DFT results

We ran the Bethe-Salpeter equation for an X-ray absorption spectrum (on r2SCAN's bands) on Ga<sub>2</sub>MgH<sub>2</sub>F<sub>6</sub> (space group P-3m1) and found that its cross-section at the first peak of the F K edge by the Bethe-Salpeter equation is 1.08 Mb.